r²SCAN+rVV10 gives orthorhombic ordered Cd₀.₂Zn₀.₈Te₀.₈Se₀.₂ [Imm2, #44] a bulk modulus K of 53 GPa.
r²SCAN+U predicts that triclinic Cu₅V₂O₁₀ [P1̄, #2] has a bulk modulus K of 67 GPa.
r²SCAN gives orthorhombic MoIrP [Pnma, #62] a bulk modulus K of 267 GPa.
r²SCAN+rVV10 gives orthorhombic NaZn₂AlS₄ [Pmn2₁, #31] a bulk modulus K of 64 GPa.